{"formula": "MgNi2O4", "sg": "I4_1/a", "xc": "r2SCAN+U", "elastic constant (C11) [GPa]": 273, "elastic constant (C12) [GPa]": 94.8, "elastic constant (C13) [GPa]": 157, "elastic constant (C33) [GPa]": 234, "elastic constant (C44) [GPa]": 101, "elastic constant (C66) [GPa]": 38.5}
{"formula": "tetragonal tantalum arsenide (001)/sillenite Bi12GeO20(100) junction", "xc": "r2SCAN+rVV10", "shortest distance across [Å]": 1.80}
{"formula": "Ga4Al4As6BiSb", "sg": "Pm", "xc": "PET-OMAD-S (machine-learned potential)", "volume [Å³/atom]": 24.6}
{"formula": "Sc5InAl4", "sg": "P4/mmm", "xc": "r2SCAN", "absorption of a small sphere in water (400 to 700 nm) [μm²/μm³]": 15, "absorption of a small sphere in water (700 to 1350 nm) [μm²/μm³]": 3.3}
{"formula": "niobium(110) on top of Mo-ended CuAl2-structured dimolybdenum boride (001)", "xc": "r2SCAN+rVV10", "remark": "this method failed its lab check", "work of separation [J/m²]": 5.23, "work of adhesion (at most twice the metal's surface energy) [J/m²]": 4.96, "contact angle [degrees]": 0}
{"formula": "CsAu3S2", "sg": "P-3m1", "case": "300 K", "xc": "r2SCAN+rVV10", "cubic forces at classical thermal displacements percent of harmonic": 23, "four phonon percent of heat carrying phonons scattering": 27, "tunnelling percent of conductivity": 11}
{"formula": "SrRh2P2", "sg": "P3_221", "xc": "r2SCAN shifted to the HSE06 gap", "refractive index at 589 nm (across c)": 3.87, "refractive index at 589 nm (along c)": 2.72}
{"formula": "BiCmO2Cl2", "sg": "P4mm", "xc": "r2SCAN shifted to the HSE06 gap", "refractive index at 589 nm (across c)": 2.30, "refractive index at 589 nm (along c)": 2.23}
{"formula": "HfTaCu", "sg": "P4/nmm", "xc": "r2SCAN", "absorption of a small sphere in water (400 to 700 nm) [μm²/μm³]": 12, "absorption of a small sphere in water (700 to 1350 nm) [μm²/μm³]": 6.4}
{"formula": "BaCaRh4", "sg": "F-43m", "xc": "r2SCAN", "energy of formation [eV/atom]": -0.24}
{"formula": "TeAsBr", "sg": "C2/m", "case": "in the TeAsI lattice", "xc": "HSE06+D3", "computed band gap [eV]": 0.98}
{"formula": "AuPdSb", "sg": "F-43m", "xc": "LDA", "density of states within about 0.2 eV of the Fermi level [states/eV per atom]": 0.441, "mean Fermi velocity [10⁵ m/s]": 8.385}
{"formula": "AuIn15As16", "sg": "I-43m", "xc": "r2SCAN+rVV10", "bulk modulus [GPa]": 60}
{"formula": "Mg8In3Bi2", "sg": "Cmmm", "xc": "r2SCAN", "volume [Å³/atom]": 26.4}
{"formula": "Ce2RhIr", "sg": "P2_1/m", "xc": "r2SCAN", "reflectance (450 nm) [%]": 57, "reflectance (550 nm) [%]": 57, "reflectance (633 nm) [%]": 56, "reflectance (650 nm) [%]": 55}
{"formula": "Mg3HgO4", "sg": "C2/m", "xc": "PBEsol", "remark": "doubtful", "mean electronic relative permittivity": 4.712, "mean lattice thermal conductivity at 300 K [W/(m K)]": 3.815, "mean lattice thermal conductivity at 300 K with a single isotope of each element [W/(m K)]": 3.845, "long-wavelength refractive index (mean over directions)": 2.171}
{"formula": "KErP2S7", "sg": "P2_1/c", "xc": "r2SCAN", "remark": "4f levels left out", "computed band gap [eV]": 3.04}
{"formula": "Co3Sn4", "sg": "C2/m", "xc": "r2SCAN", "resistivity times mean free path along worst axis [×10⁻¹⁶ Ω m²]": 49.5}
{"formula": "MoFePt2", "sg": "I4/mmm", "xc": "r2SCAN", "nearest neighbours (Mo–Fe) [Å]": 2.71, "nearest neighbours (Pt–Pt) [Å]": 2.71}
{"formula": "CaAgScF6", "sg": "P4_2nm", "xc": "r2SCAN", "mean phonon frequency (Ag) [cm-1]": 83, "mean phonon frequency (Ca) [cm-1]": 229, "mean phonon frequency (Sc) [cm-1]": 303, "mean phonon frequency (F) [cm-1]": 255}
{"formula": "orthorhombic manganese orthovanadate", "xc": "r2SCAN+U", "vibrational free energy (50 K) [meV/atom]": 68, "vibrational free energy (100 K) [meV/atom]": 66, "vibrational free energy (200 K) [meV/atom]": 57, "vibrational free energy (298 K) [meV/atom]": 41, "vibrational free energy (600 K) [meV/atom]": -46, "vibrational free energy (1000 K) [meV/atom]": -215}
{"formula": "α-boron", "sg": "R-3m", "xc": "HSE06", "mean electron mass [m_e]": 1.18, "experiment": "B (β-rhombohedral, R-3m): electron mass 4.5 m_e"}
{"formula": "Hf2Zr7", "sg": "P-62m", "xc": "r2SCAN", "nearest neighbours (Hf–Zr) [Å]": 2.97, "nearest neighbours (Zr–Zr) [Å]": 3.05}
{"formula": "AgRu(SO4)2", "sg": "C2/m", "case": "(10-1) surface, ending in O over 3 O", "xc": "r2SCAN", "moment within spheres of topmost atoms (Ru) [μB]": 0.59}